When amorphous In$_{2}$O$_{3}$–ZnO–SnO$_{2}$–Ga$_{2}$O$_{3}$ (18.8 mol% In$_{2}$O$_{3}$, 37.7 mol% ZnO, 32.5 mol% SnO$_{2}$, 11 mol% Ga$_{2}$O$_{3}$) is calculated with r2SCAN+rVV10 (remark: a learned potential made the glass), the dens. is 6.215 g cm⁻³, the Young's modulus of elasticity is 111.215 GPa, the cation coordination number (mean) is 5.104, the mean bond length is 2.047 Å and the energy of formation ΔE$_{f}$ is -1.761 eV per atom.
When MgSO$_{3}$ (Pnma) is calculated with r²SCAN, the crystallographic density D$_{x}$ is 3.21 g cm⁻³, the energy relative to the most stable decomposition products is 113 meV atom⁻¹ and the cohesive energy E$_{c}$ is 4.62 eV per atom.
We ran r2SCAN+rVV10 on amorphous Si$_{0.62}$Y$_{0.22}$B$_{0.16}$O$_{1.21}$N$_{0.4}$ (remark: a learned potential made the glass) and found that its dens. is 3.194 g cm⁻³, its Young's modulus of elasticity is 98.2 GPa, its cation coordination number (mean) is 4.37, its mean bond length is 1.859 Å and its energy of formation ΔE$_{f}$ is -2.57 eV per atom.
We ran r2SCAN+U on VIn$_{3}$O$_{6}$ (Ibca) and found that its crystallographic density D$_{x}$ is 6.56 g cm⁻³.
We ran r²SCAN on RhFe$_{3}$NbZr (R3m) and found that its crystallographic density D$_{x}$ is 8.53 g cm⁻³, its energy relative to the most stable decomposition products is 87 meV atom⁻¹, its cohesive energy E$_{c}$ is 5.48 eV per atom and its density of states at the Fermi level is 0.53 per eV per atom.
When alpha-Mo$_{3}$Eu$_{2}$O$_{12}$ is calculated with r²SCAN, the crystallographic density D$_{x}$ is 5.50 g cm⁻³, the energy relative to the most stable decomposition products is -22 meV atom⁻¹ and the cohesive energy E$_{c}$ is 5.77 eV per atom.
When MoVP$_{2}$ (P6$_{3}$/mmc) is calculated with r²SCAN, the crystallographic density D$_{x}$ is 6.268 g cm⁻³, the average distance from each atom to its closest neighbor is 2.406 Å, the lattice parameter along the a axis is 3.186 Å, the lattice parameter c is 12.59 Å and the average of the 6 shortest interatomic distances from the V site is 2.392 Å.
We ran r2SCAN+rVV10 on Li2TiCl6 (P-31m) and found that its crystallographic density D$_{x}$ is 2.41 g cm⁻³, its energy relative to the most stable decomposition products is -3 meV atom⁻¹ and its cohesive energy E$_{c}$ is 3.78 eV per atom.
When amorphous Ge16Sn12Se72 is calculated with r2SCAN+rVV10 (remark: a learned potential made the glass), the mass density ρ$_{m}$ is 4.41 g cm⁻³.
When SnIrZrLi (F$\bar{4}$3m) is calculated with r2SCAN+rVV10, the crystallographic density D$_{x}$ is 10.18 g cm⁻³, the energy relative to the most stable decomposition products is -125 meV atom⁻¹ and the cohesive energy E$_{c}$ is 5.52 eV per atom.
When TaLiO$_{2}$ (P6$_{3}$/mmc) is calculated with r²SCAN, the crystallographic density D$_{x}$ is 9.612 g cm⁻³, the average distance from each atom to its closest neighbor is 2.114 Å, the lattice parameter along the a axis is 2.894 Å, the lattice parameter c is 10.47 Å and the mean bond length at the Ta site for 6-fold coordination is 2.141 Å.
When amorphous HfO$_{2}$–SrO (84 mol% HfO$_{2}$, 16 mol% SrO) is calculated with r2SCAN+rVV10 (remark: a learned potential made the glass), the dens. is 8.518 g cm⁻³, the Young's modulus of elasticity is 126.145 GPa, the cation coordination number (mean) is 6.439, the mean bond length is 2.197 Å and the energy of formation ΔE$_{f}$ is -3.693 eV per atom.